Calculated properties

Hf$_{3}$Zr$_{3}$RuN$_{7}$ in I4mm, No. 107 | PET-OMAD-S (machine-learned potential) | unit cell volume: 317.9 Å³ | number of formula units Z: 2
Au$_{2}$AgIn$_{2}$Sn in P-4m2, No. 115 | PBEsol | unit cell volume: 135.8 Å³ | number of formula units Z: 1
HfAlSe in P4/nmm, No. 129 | vdW-DF3-opt2 | unit cell volume: 114.7 Å³ | number of formula units Z: 2
MgAg$_{3}$Ga$_{3}$ in R-3, No. 148 | r2SCAN+D3(BJ) | unit cell volume (hexagonal axes): 782.9 Å³ | number of atoms in the cell: 42
Cd2Ti2SnO8 in C2/m | SevenNet-0 (machine-learned potential) | unit cell volume: 339.3 Å³ | number of formula units Z: 2
Rb$_{3}$LaSb$_{2}$O$_{8}$ in P-3m1, No. 164 | r2SCAN | unit cell volume (Z = 1): 275.7 Å³
Mn$_{3}$P$_{4}$ in Immm, No. 71 | PBEsol | unit cell volume (Z = 2): 173.4 Å³
Ba$_{2}$AgAu$_{3}$Ga$_{4}$ in P-4m2, No. 115 | r2SCAN | unit cell volume (10 atoms): 228.9 Å³
W$_{8}$NbMo in P-1, No. 2 | HSE06 | unit cell volume: 159.4 Å³ | number of formula units Z: 1
HfZrCN in Pmma, No. 51 | PBEsol | unit cell volume: 96.15 Å³ | number of formula units Z: 2
K$_{4}$Ge(P$_{2}$S$_{6}$)$_{2}$ in C2/c, No. 15 | r2SCAN | unit cell volume: 2255 Å³ | number of atoms in the cell: 84 | volume per atom: 26.84 Å³
Mg(OH)$_{2}$·H$_{2}$O in Cc, No. 9 | r2SCAN+D3 | unit cell volume (32 atoms): 216.6 Å³
Mo$_{2}$ZnC in R3m, No. 160 | r2SCAN | unit cell volume (hexagonal axes, 12 atoms): 157.7 Å³ | volume per atom: 13.14 Å³
RbHS in Cmcm, No. 63 | HSE06 | unit cell volume (Z = 4): 321.3 Å³
C$_{15}$H$_{10}$O$_{2}$ in P-1, No. 2 | HSE06+D3(BJ) | unit cell volume (Z = 2): 506.9 Å³ | volume per atom: 9.386 Å³
SiSe$_{2}$ in Ibam, No. 72 | HSE06+D3 | unit cell volume (12 atoms): 359.7 Å³
Ti3GeO8 in P4122 | r2SCAN | unit cell volume (Z = 4): 535.2 Å³
AgInOTe in P3m1, No. 156 | PBE | unit cell volume: 93.50 Å³ | number of formula units Z: 1
Al$_{4}$Sb$_{3}$As in P-43m, No. 215 | r2SCAN | unit cell volume: 222.2 Å³ | number of formula units Z: 1
InAlN$_{2}$ in P3m1, No. 156 | PBEsol | unit cell volume: 51.61 Å³ | number of formula units Z: 1
Mo$_{3}$Rh in Pm-3n, No. 223 | MACE-MPA-0 (machine-learned potential) | unit cell volume: 123.1 Å³ | number of formula units Z: 2
BaCo2Si2 in I4/mmm | PBEsol | unit cell volume (10 atoms): 179.4 Å³ | volume per atom: 17.94 Å³
Cu3N in Pm-3m | LAK | unit cell volume: 57.80 Å³ | number of atoms in the cell: 4 | volume per atom: 14.45 Å³
Ga$_{7}$AlSb$_{4}$As$_{4}$ in Pm, No. 6 | r2SCAN+rVV10 | unit cell volume: 406.2 Å³ | number of formula units Z: 1